First-principles data

- orthorhombic thallium cadmium telluride Tl4CdTe3 [Ibam]: r2SCAN+rVV10 crystallographic density D_x 8.70 g/cc, cohesion energy 2.63 eV per atom, total DOS at the Fermi energy 0.004 per eV per atom
- orthorhombic Au2O(SeO3)2 [Pba2]: r²SCAN crystallographic density D_x 6.89 g/cc, decomposition energy (negative if stable) 80 meV/atom, cohesion energy 3.29 eV per atom
- NiMo2O6 [P42/mnm]: r2SCAN+U crystallographic density D_x 5.97 g/cc
- tetragonal cesium potassium titanium oxide Cs2K2TiO4 [I-42m]: r2SCAN+rVV10 crystallographic density D_x 3.28 g/cc, decomposition energy (negative if stable) 73 meV/atom, cohesion energy 4.41 eV per atom